{"compound": "ScNbAl₂", "space_group": "P4/mmm, tetragonal", "method": "r²SCAN", "number of electrons in occupied 3d states per Sc atom": 1.9, "mean energy of the filled scandium 3d states measured from the Fermi level [eV]": -1.72, "number of electrons in occupied 4d states per Nb atom": 4.5, "mean energy of the filled niobium 4d states measured from the Fermi level [eV]": -1.81, "number of electrons in occupied 3p states per Al atom": 2.2, "mean energy of the filled aluminum 3p states measured from the Fermi level [eV]": -2.93}
{"compound": "Rh₂Pd", "space_group": "P3̄m1, trigonal", "method": "r²SCAN", "number of electrons in occupied 4d states per Rh atom": 8.1, "mean energy of the filled rhodium 4d states measured from the Fermi level [eV]": -2.98, "number of electrons in occupied 4d states per Pd atom": 9.2, "mean energy of the filled palladium 4d states measured from the Fermi level [eV]": -3.10}
{"compound": "alpha-Li₂Te₂O₅", "method": "r2SCAN+rVV10", "number of electrons in occupied 5s states per Te atom": 1.3, "occupied Te 5s band center relative to the valence band maximum [eV]": -8.15, "number of electrons in occupied 5p states per Te atom": 1.9, "occupied Te 5p band center relative to the valence band maximum [eV]": -4.27, "number of electrons in occupied 2p states per O atom": 5.1, "occupied O 2p band center relative to the valence band maximum [eV]": -2.64}
{"compound": "La3Ga2Ge4", "space_group": "C2/m", "method": "r²SCAN", "number of electrons in occupied 4p states per Ga atom": 2.0, "mean energy of the filled gallium 4p states measured from the Fermi level [eV]": -3.42, "number of electrons in occupied 4s states per Ge atom": 1.3, "mean energy of the filled germanium 4s states measured from the Fermi level [eV]": -9.17, "number of electrons in occupied 4p states per Ge atom": 2.7, "mean energy of the filled germanium 4p states measured from the Fermi level [eV]": -3.44}
{"compound": "Ta₄C₃", "space_group": "C2/m, monoclinic", "method": "r²SCAN", "number of electrons in occupied 5d states per Ta atom": 3.8, "mean energy of the filled tantalum 5d states measured from the Fermi level [eV]": -4.09, "number of electrons in occupied 2p states per C atom": 3.3, "mean energy of the filled carbon 2p states measured from the Fermi level [eV]": -5.08}
{"compound": "Y₄Cu₃Au", "space_group": "Pmm2, orthorhombic", "method": "r²SCAN", "number of electrons in occupied 4d states per Y atom": 2.2, "mean energy of the filled yttrium 4d states measured from the Fermi level [eV]": -1.95, "number of electrons in occupied 3d states per Cu atom": 9.7, "mean energy of the filled copper 3d states measured from the Fermi level [eV]": -3.34, "number of electrons in occupied 5d states per Au atom": 9.5, "mean energy of the filled gold 5d states measured from the Fermi level [eV]": -5.48}
{"compound": "KNa₂NpO₅", "space_group": "Immm, orthorhombic", "method": "r²SCAN", "number of electrons in occupied 3p states per K atom": 6.0, "occupied K 3p band center relative to the valence band maximum [eV]": -12.33, "number of electrons in occupied 6d states per Np atom": 1.8, "occupied Np 6d band center relative to the valence band maximum [eV]": -3.34, "number of electrons in occupied 5f states per Np atom": 3.6, "occupied Np 5f band center relative to the valence band maximum [eV]": -2.05}
{"compound": "Cu₂AgZn", "space_group": "Cmcm, orthorhombic", "method": "r²SCAN", "number of electrons in occupied 3d states per Cu atom": 9.8, "mean energy of the filled copper 3d states measured from the Fermi level [eV]": -2.96, "number of electrons in occupied 4d states per Ag atom": 9.8, "mean energy of the filled silver 4d states measured from the Fermi level [eV]": -5.47, "number of electrons in occupied 3d states per Zn atom": 10, "mean energy of the filled zinc 3d states measured from the Fermi level [eV]": -7.71}
{"compound": "Rb₃ThBr₇", "space_group": "Cm, monoclinic", "method": "r2SCAN+rVV10", "number of electrons in occupied 4p states per Rb atom": 6.0, "occupied Rb 4p band center relative to the valence band maximum [eV]": -9.64, "number of electrons in occupied 6d states per Th atom": 2.1, "number of electrons in occupied 5f states per Th atom": 0.6, "occupied Th 5f band center relative to the valence band maximum [eV]": -1.46, "number of electrons in occupied 4p states per Br atom": 5.5}
{"compound": "Fe3Pd6Al", "space_group": "P21/m", "method": "r²SCAN", "number of electrons in occupied 3d states per Fe atom": 6.5, "mean energy of the filled iron 3d states measured from the Fermi level [eV]": -3.52, "number of electrons in occupied 4d states per Pd atom": 9.3, "mean energy of the filled palladium 4d states measured from the Fermi level [eV]": -3.34, "number of electrons in occupied 3p states per Al atom": 2.1, "mean energy of the filled aluminum 3p states measured from the Fermi level [eV]": -3.99}
{"compound": "YbPtAl", "space_group": "Pnma", "method": "r²SCAN", "number of electrons in occupied 5d states per Yb atom": 1.9, "mean energy of the filled ytterbium 5d states measured from the Fermi level [eV]": -3.40, "number of electrons in occupied 4f states per Yb atom": 13.7, "mean energy of the filled ytterbium 4f states measured from the Fermi level [eV]": -0.34, "number of electrons in occupied 5d states per Pt atom": 9.0, "mean energy of the filled platinum 5d states measured from the Fermi level [eV]": -3.84}
{"compound": "Sc₂Zn₂Ga₃", "space_group": "Cmcm, orthorhombic", "method": "r²SCAN", "number of electrons in occupied 3d states per Sc atom": 1.9, "mean energy of the filled scandium 3d states measured from the Fermi level [eV]": -1.73, "number of electrons in occupied 3d states per Zn atom": 9.9, "mean energy of the filled zinc 3d states measured from the Fermi level [eV]": -7.86, "number of electrons in occupied 4s states per Ga atom": 1.2, "mean energy of the filled gallium 4s states measured from the Fermi level [eV]": -7.08}
{"compound": "Cs₃Ce₃ThTe₈", "space_group": "R3̄m, rhombohedral", "method": "r2SCAN+rVV10", "number of electrons in occupied 5f states per Th atom": 0.6, "occupied Th 5f band center relative to the valence band maximum [eV]": -1.50, "number of electrons in occupied 5s states per Te atom": 1.7, "occupied Te 5s band center relative to the valence band maximum [eV]": -10.54, "number of electrons in occupied 5p states per Te atom": 4.7, "occupied Te 5p band center relative to the valence band maximum [eV]": -2.04}
{"compound": "Tl₄PbTe₃", "space_group": "I4/mcm, tetragonal", "method": "r2SCAN+rVV10", "number of electrons in occupied 5s states per Te atom": 1.8, "occupied Te 5s band center relative to the valence band maximum [eV]": -10.77, "number of electrons in occupied 5p states per Te atom": 4.3, "occupied Te 5p band center relative to the valence band maximum [eV]": -2.10}
{"compound": "Fe4SnAs12", "space_group": "Im-3", "method": "r²SCAN", "number of electrons in occupied 3d states per Fe atom": 6.9, "mean energy of the filled iron 3d states measured from the Fermi level [eV]": -1.92, "number of electrons in occupied 5s states per Sn atom": 1.8, "mean energy of the filled tin 5s states measured from the Fermi level [eV]": -6.32, "number of electrons in occupied 5p states per Sn atom": 1.8, "number of electrons in occupied 4s states per As atom": 1.7}
{"compound": "MgV2O2F6", "space_group": "C2", "method": "r2SCAN+U", "number of electrons in occupied 3d states per V atom": 2.9, "occupied V 3d band center relative to the valence band maximum [eV]": -3.46, "number of electrons in occupied 2p states per O atom": 4.6, "occupied O 2p band center relative to the valence band maximum [eV]": -3.63, "number of electrons in occupied 2p states per F atom": 5.7, "occupied F 2p band center relative to the valence band maximum [eV]": -4.41}
{"compound": "K₂CuMnSe₄", "space_group": "Fddd, orthorhombic", "method": "r2SCAN+rVV10", "number of electrons in occupied 4p states per Se atom": 4.8, "mean energy of the filled selenium 4p states measured from the Fermi level [eV]": -2.57}
{"compound": "C₁₆H₁₂N₄S₂", "space_group": "P1̄, triclinic", "method": "r2SCAN+rVV10", "number of electrons in occupied 2p states per C atom": 2.6, "occupied C 2p band center relative to the valence band maximum [eV]": -5.48, "number of electrons in occupied 1s states per H atom": 0.6, "occupied H 1s band center relative to the valence band maximum [eV]": -6.82, "number of electrons in occupied 2p states per N atom": 3.6, "occupied N 2p band center relative to the valence band maximum [eV]": -5.21}
{"compound": "Hf₆SnC", "space_group": "R3̄, rhombohedral", "method": "r²SCAN", "number of electrons in occupied 2p states per C atom": 3.4, "mean energy of the filled carbon 2p states measured from the Fermi level [eV]": -3.80}
{"compound": "Sr3CaPd", "space_group": "C2/m", "method": "r²SCAN", "number of electrons in occupied 4d states per Pd atom": 9.8, "mean energy of the filled palladium 4d states measured from the Fermi level [eV]": -3.02}
{"compound": "Hf₃V₄P₄", "space_group": "Immm, orthorhombic", "method": "r²SCAN", "number of electrons in occupied 5d states per Hf atom": 3.2, "mean energy of the filled hafnium 5d states measured from the Fermi level [eV]": -3.16, "number of electrons in occupied 3d states per V atom": 4.1, "mean energy of the filled vanadium 3d states measured from the Fermi level [eV]": -2.08, "number of electrons in occupied 3p states per P atom": 3.7, "mean energy of the filled phosphorus 3p states measured from the Fermi level [eV]": -4.87}
{"compound": "hexagonal Rb₂GeF₆", "space_group": "P6₃mc, hexagonal", "method": "r²SCAN", "number of electrons in occupied 4p states per Rb atom": 6.0, "occupied Rb 4p band center relative to the valence band maximum [eV]": -6.28, "number of electrons in occupied 4s states per Ge atom": 0.5, "occupied Ge 4s band center relative to the valence band maximum [eV]": -5.96, "number of electrons in occupied 4p states per Ge atom": 0.7, "occupied Ge 4p band center relative to the valence band maximum [eV]": -3.24}
{"compound": "La₂ReO₅", "space_group": "I4/m, tetragonal", "method": "r²SCAN", "number of electrons in occupied 5d states per La atom": 1.1, "occupied La 5d band center relative to the valence band maximum [eV]": -3.70, "number of electrons in occupied 4f states per La atom": 0.2, "occupied La 4f band center relative to the valence band maximum [eV]": -2.57, "number of electrons in occupied 5d states per Re atom": 4.6, "occupied Re 5d band center relative to the valence band maximum [eV]": -4.35}
{"compound": "KSr₂NpO₅", "space_group": "Immm, orthorhombic", "method": "r2SCAN+U", "number of electrons in occupied 2p states per O atom": 5.0, "occupied O 2p band center relative to the valence band maximum [eV]": -2.89}
{"compound": "Tl₂Cu₂PuSe₄", "space_group": "C2/m, monoclinic", "method": "r2SCAN+rVV10", "number of electrons in occupied 5f states per Pu atom": 5.2, "mean energy of the filled plutonium 5f states measured from the Fermi level [eV]": -1.56, "number of electrons in occupied 4p states per Se atom": 4.5, "mean energy of the filled selenium 4p states measured from the Fermi level [eV]": -3.00}
{"compound": "Ni(VO)₂(PO₄)₂", "space_group": "P2₁/c, monoclinic", "method": "r2SCAN+U", "number of electrons in occupied 3d states per Ni atom": 8.2, "occupied Ni 3d band center relative to the valence band maximum [eV]": -3.53, "number of electrons in occupied 3d states per V atom": 2.9, "occupied V 3d band center relative to the valence band maximum [eV]": -3.51, "number of electrons in occupied 3p states per P atom": 1.0, "occupied P 3p band center relative to the valence band maximum [eV]": -6.42}
{"compound": "KNa2Ag3Cl6", "space_group": "C2/m", "method": "r2SCAN+rVV10", "number of electrons in occupied 3p states per K atom": 6.0, "occupied K 3p band center relative to the valence band maximum [eV]": -12.28, "number of electrons in occupied 4d states per Ag atom": 9.9, "occupied Ag 4d band center relative to the valence band maximum [eV]": -1.67, "number of electrons in occupied 3p states per Cl atom": 5.7, "occupied Cl 3p band center relative to the valence band maximum [eV]": -2.67}
{"compound": "Ti₆GeBi₂", "space_group": "P6̄2m, hexagonal", "method": "r²SCAN", "number of electrons in occupied 3d states per Ti atom": 3.0, "mean energy of the filled titanium 3d states measured from the Fermi level [eV]": -1.64, "number of electrons in occupied 4s states per Ge atom": 1.3, "mean energy of the filled germanium 4s states measured from the Fermi level [eV]": -9.68, "number of electrons in occupied 4p states per Ge atom": 3.3, "mean energy of the filled germanium 4p states measured from the Fermi level [eV]": -3.46}
{"compound": "C₆H₁₂CaO₁₄P₂", "space_group": "P1̄, triclinic", "method": "r2SCAN+rVV10", "number of electrons in occupied 2p states per O atom": 4.9, "occupied O 2p band center relative to the valence band maximum [eV]": -3.56}
{"compound": "Ni₂RhSb₆", "space_group": "P3̄1m, trigonal", "method": "r²SCAN", "number of electrons in occupied 5p states per Sb atom": 3.3, "mean energy of the filled antimony 5p states measured from the Fermi level [eV]": -3.17}
{"compound": "KYbMo2O8", "space_group": "Pbcn", "method": "r²SCAN", "number of electrons in occupied 3p states per K atom": 6.0, "occupied K 3p band center relative to the valence band maximum [eV]": -11.02, "number of electrons in occupied 5d states per Yb atom": 1.1, "occupied Yb 5d band center relative to the valence band maximum [eV]": -3.30, "number of electrons in occupied 4f states per Yb atom": 13, "occupied Yb 4f band center relative to the valence band maximum [eV]": -1.39}
{"compound": "Rh₄In₃Sn", "space_group": "I4/mmm, tetragonal", "method": "r²SCAN", "number of electrons in occupied 4d states per Rh atom": 8.5, "mean energy of the filled rhodium 4d states measured from the Fermi level [eV]": -2.64, "number of electrons in occupied 5s states per In atom": 1.0, "mean energy of the filled indium 5s states measured from the Fermi level [eV]": -7.13, "number of electrons in occupied 5p states per In atom": 2.0, "mean energy of the filled indium 5p states measured from the Fermi level [eV]": -4.36}